The (010) surface plane of cadmium zinc manganese telluride CdZnMnTe3 (space group Imm2, #44) was studied in r2SCAN, where its specific surface energy equals 0.3 J m⁻².
Within r2SCAN, CaPd3 (space group Pm-3m) is found to have a net spin moment of 0.0 Bohr magnetons per atom.
the RhSi/AlGaN2(10-10) interface was studied in r2SCAN, where its energy per unit interface area equals 1.73 J m⁻².
The Mössbauer signal from 99Ru nuclei in magnesium cobalt ruthenium phosphide Mg2CoRuP2 (space group Ibam, #72) was studied in r2SCAN, where its Ru IS vs. Ru metal equals -0.41 mm/s, its nuclear quadrupole coupling constant of ruthenium equals -0.28 mm/s, its Vzz(Ru) equals -3.58 ×10²¹ V/m² and its EFG asymmetry parameter η at the Ru site equals 0.69.
Within TPSS, Hf4Se7Te (space group P3m1) is found to have a theoretical bandgap energy of 0.0 eV.
Within r2SCAN, the titanium tantalum gold carbide Ti2TaAuC (space group P4/mmm, #123) is found to have a Curie point temperature of 81 K, a mean-field estimate of the ordering temperature of 98 K, a Curie–Weiss temperature of 98 K and a magnon bandwidth of 177 meV.
the magnesium manganese tungsten oxide Mg2MnWO6 (space group R3, #146) was studied in r2SCAN+U, where its ⟨μ_spin(Mn)⟩ including induced moments equals 5 μB.
Within r2SCAN+rVV10, the cobalt aluminum sulfide Co2Al2S5 (space group Pmc21, #26) is found to have a formation energy of -0.9 eV/atom.
the Ti-Ru-Sn compound Ti2Ru3Sn (space group P-3m1, #164) was studied in LDA, where its theoretical lowest direct bandgap equals 0.504 eV.
Within r2SCAN, V(Au)⁰ in Tb-Au-In compound TbAu2In (space group Fm-3m, #225) (Au-rich) is found to have a defect formation energy without geometry optimisation of 0.99 eV.
C4H6I2N2Zn (space group Cmcm, #63) (at 8 GPa) was studied in HSE06+D3(BJ), where its min. optical phonon freq. at Γ (imag. as negative) equals -339.3 cm⁻¹.
Within r2SCAN, the Nb-Pd-Al compound NbPd12Al3 (space group P4/mmm, #123) is found to have an interband ε2 at 0.5 eV of 53, an interband ε2 at 0.75 eV of 39, an interband ε2 at 1 eV of 34, an interband ε2 at 1.25 eV of 36, an interband ε2 at 1.5 eV of 39 and an interband ε2 at 2 eV of 35.
the Zr-Ga compound ZrGa2 (space group Cmmm, #65) was studied in r2SCAN, where its average self-force constant of Zr equals 178 N/m and its average self-force constant of Ga equals 102 N/m.
the dysprosium nickel phosphide DyNiP (space group P63/mmc, #194) was studied in r2SCAN, where its real dielectric function ε1(633 nm) equals -1.5 and its imaginary dielectric function ε2(633 nm) equals 13.
Ag2CuSnSe3S (space group Cm, #8) was studied in r2SCAN+rVV10, where its ρλ product along the least favorable axis equals 32.9 ×10⁻¹⁶ Ω m².
Bi5O7(NO3) (space group P21/c, #14) was studied in r2SCAN, where its mh* (8° from c) equals 7.3 m_e, its hole mass along the b-axis equals 13 m_e and its hole effective mass at 8° from the normal to the bc plane equals 22 m_e.
Within HSE06+D3(BJ), dehydroxylated pyrophyllite (Al2Si4O11) (+2.25% biaxial strain in the (001) plane, other dimensions held) is found to have a min. optical phonon freq. at Γ (imag. as negative) of 93.26 cm⁻¹.
the barium nickel oxide Ba2NiO4 (space group Fd-3m, #227) was studied in PBEsol (remark: doubtful), where its formation energy equals -1.4 eV/atom.
the Cr-Ni-Au compound CrNi6Au (space group P4/mmm, #123) was studied in r2SCAN, where its shear modulus equals 88.5 GPa, its Young's modulus equals 230 GPa, its lateral contraction ratio ν equals 0.30, its mass per unit volume equals 10.7 g/cm³, its bulk modulus B equals 189 GPa and its elastic anisotropy index Aᵁ equals 0.78.
the Nb-Pd compound NbPd2 (space group Immm, #71) (+2.4% biaxial strain in the (001) plane, other dimensions held) was studied in r2SCAN, where its electronic density of states near the Fermi level (within about 0.2 eV) equals 0.627 states/eV per atom, its Fermi velocity averaged over the Fermi surface equals 5.331 10⁵ m/s, its total energy per atom referenced to zero strain equals 25.45 meV/atom and its average in-plane stress (tensile positive) equals 10.18 GPa.
Within r2SCAN+rVV10, I4/mmm NbGa3(112) on Im-3m Ta(100) is found to have a W_sep of 3.59 J m⁻², a minimum interfacial distance of 2.65 Å and a work function of NbGa3 minus that of Ta of 0.49 eV.
V(As) in SrLaAsSe (space group R3m, #160) was studied in HSE06 (remark: further charges may be stable), where its (3+/2+) triple donor level above the valence band equals 0.38 eV, its (3+/2+) triple donor level below the conduction band equals 0.99 eV, its (2+/+) double donor level above the valence band equals 1.26 eV, its (2+/+) double donor level below the conduction band equals 0.11 eV, its (+/0) donor level above the valence band equals 1.35 eV and its (+/0) donor level below the conduction band equals 0.02 eV.
the zirconium tin sulfide Zr2Sn3S10 (space group P-3m1, #164) was studied in r2SCAN+D3(BJ), where its min. optical phonon freq. at Γ (imag. as negative) equals 15.81 cm⁻¹.
Within r2SCAN, Mo2BC (space group Cmcm, #63) is found to have a bulk modulus of 333 GPa.
Within r2SCAN, YCoGe3 (space group Cmmm) is found to have a reflectance at a wavelength of 450 nm of 46 %, a reflectance at a wavelength of 550 nm of 48 %, a reflectance at a wavelength of 633 nm of 46 % and a reflectance at a wavelength of 650 nm of 46 %.
Sc on As's site in MgAs2 (space group I4122) was studied in r2SCAN, against HSE06's band edges, where its donor transition level below the conduction band minimum equals 0.48 eV, its acceptor level above the VBM equals 1.25 eV and its trap depth of the deepest defect level, relative to the nearest band edge equals 0.48 eV.
Within r2SCAN, Ag2AlAsS4 (space group P1, #1) is found to have a highest longitudinal-optic (LO) polar mode frequency of 526 cm⁻¹.
the indium selenide InSe3 (space group P1, #1) (at 300 K) was studied in r2SCAN+rVV10, where its frequency below which phonons contribute 50% of κL equals 27 cm⁻¹ and its frequency below which phonons contribute 90% of κL equals 66 cm⁻¹.
VCuAs (space group P4/nmm) was studied in r2SCAN, where its mass per unit volume equals 7.394 g/cm³, its average nearest-neighbor distance equals 2.494 Å, its a equals 3.707 Å, its c equals 6.189 Å and its mean Cu-site bond distance (CN = 9) equals 2.639 Å.
Pm-3m NdCd(100) on P4/nmm SnO(001) was studied in r2SCAN+rVV10 with HSE06 band edges (remark: this method failed a lab check: a barrier's change between two metals on one substrate; 4f levels left out), where its ΦBn equals -0.06 eV and its ΦBp equals 0.30 eV.
an I4/mmm WSi2(001)/P-62m Pt2Ge(10-10) stack was studied in r2SCAN+rVV10, where its W_sep equals 3.65 J m⁻², its minimum interfacial distance equals 2.24 Å and its work function of WSi2 minus that of Pt2Ge equals -0.53 eV.
Within r2SCAN, NaCl-type GdAs is found to have an a of 5.889 Å. When GdAs (Fm-3m) is measured, a = 5.86 Å (NaCl structure).